Calculated properties

titanium orthosilicate (P$\bar{3}$m1) by r2SCAN → conventional cell volume (Z = 2) 242.0 Å³
Hf4TaN4 (I4/m) by r2SCAN → conventional cell volume 225.0 Å³, number of formula units Z 2, volume per atom 12.50 Å³
Mg$_{3}$CaO$_{4}$ (Cmmm) by PET-MAD-S 1.6 (machine-learned potential) → conventional cell volume (16 atoms) 167.1 Å³, volume per atom 10.44 Å³
cubic antiperovskite Ca$_{3}$GeO (Pm$\bar{3}$m) by PBEsol → conventional cell volume (Z = 1) 102.6 Å³, volume per atom 20.52 Å³
RbCdSb (P-6m2) by HSEsol → conventional cell volume (3 atoms) 109.8 Å³
SrCoAl$_{4}$ (Cmcm) by r2SCAN → conventional cell volume 447.6 Å³, number of formula units Z 4
Y$_{2}$Ru$_{2}$Te (R$\bar{3}$m) by r2SCAN → conventional cell volume (hexagonal axes) 366.4 Å³, number of formula units Z 3, volume per atom 24.43 Å³
La2NiPtGa4Al8 (I4/mmm) by vdW-DF3-opt1 → conventional cell volume 586.5 Å³, number of atoms in the cell 32
BiSbO3 (Pna21) by r2SCAN → conventional cell volume 354.8 Å³, number of atoms in the cell 20
WO3 (P4/nmm) by PET-OMAD-S (machine-learned potential) → conventional cell volume 111.3 Å³, number of formula units Z 2, volume per atom 13.91 Å³
In$_{2}$GaAlS$_{6}$ (R3) by PBEsol → conventional cell volume (hexagonal axes) 586.7 Å³, number of formula units Z 3
WHfO$_{4}$ (Imm2) by PBEsol → conventional cell volume (Z = 2) 235.3 Å³, volume per atom 19.61 Å³